Computed values

Compound  Space group  Theory  E_above_hull [meV per atom]  Cohesive energy of the solid [eV atom⁻¹]  Density of states at the Fermi energy [per eV per atom]  Bare Sommerfeld coefficient [mJ/(mol K²)]  Density [g/cc]
CaLaN  P3m1  r²SCAN+rVV10  106  4.70  0.65  4.62  4.42